DFT results

## O3 Pt1 Sr1 (Cmcm)
r²SCAN results
rms vibrational amplitude of Sr in the a direction at 298 K: 0.064 angstrom
root-mean-square displacement of strontium atoms along b at 298 K: 0.074 angstrom
Sr c-axis RMS displacement at 298 K: 0.072 angstrom
rms vibrational amplitude of Pt in the a direction at 298 K: 0.046 angstrom
root-mean-square displacement of platinum atoms along b at 298 K: 0.055 angstrom
Pt c-axis RMS displacement at 298 K: 0.051 angstrom

## Co3 Pt1 (Cmmm)
r²SCAN results
modulus of the Co atomic spin moment with SO coupling: 2.07 Bohr magnetons
modulus of the Pt atomic spin moment with SO coupling: 0.35 Bohr magnetons
net spin moment with SOC: 6.21 μB per formula unit

## SrSn3Se4 (Pm)
r²SCAN+rVV10 results
vibrational free energy at 50 K: 18 meV/atom
vibrational free energy at 100 K: 11 meV/atom
vibrational free energy at 200 K: -18 meV/atom
vibrational free energy at 298 K: -59 meV/atom
vibrational free energy at 600 K: -229 meV/atom
vibrational free energy at 1000 K: -514 meV/atom

## C₅H₄O₃ (P2₁/c), at 8 GPa
optB88-vdW results
computed band-gap energy: 3.06 eV